- C₁₆H₂₀NiO₁₀ (#2): r2SCAN+rVV10 Curie–Weiss temperature -3.2 K
- rock-salt yttrium bismuthide (#225): Eliashberg theory (on r2SCAN's linear response, with PBEsol's spin-orbit correction) r2SCAN electronic specific heat coefficient γ, including any spin-orbit correction 0.72 mJ/(mol K²), anisotropic Migdal–Eliashberg critical temperature Tc (r²SCAN, SOC-corrected where applicable) 0.0 K, total EPC strength 0.11, superconducting critical temperature Tc from the isotropic Eliashberg equations 0.0 K, electron–phonon coupling constant times mean square phonon energy (r2SCAN, including any spin–orbit correction) 23 meV², logarithmic average phonon frequency ω_log in r2SCAN, including any spin-orbit correction 12.1 meV
- HgCdS2 (I-42d): r2SCAN and r2SCAN+rVV10 high-frequency dielectric constant ε∞ 7.30, ionic dielectric constant 6.97, refractive index (RI) 2.70, birefringence magnitude 0.011, sub-bandgap reflectance 0.211, electronic dipole polarizability 16.4 Å³ per formula unit
- Mn2Fe5 (P-1), (100) surface, 8.7 Å film: GGA-PBEsol work function 4.3 eV